GeZrO3 (Amm2) by HSE03 → calculated bandgap energy 3.30 eV
Th3Ge2 (P4/mbm) by r2SCAN meta-GGA → net magnetic moment μ 0.00 Bohr magnetons per atom
Cu2Th5As2O8 (I4/mmm) by r2SCAN meta-GGA → mass density 9.82 g cm⁻³, energy relative to competing phases 1 meV/atom, cohesive energy (E_coh) 7.09 eV atom⁻¹
LiSbSiO5 (C2/c) by r2SCAN meta-GGA → formation energy per atom -2.29 eV atom⁻¹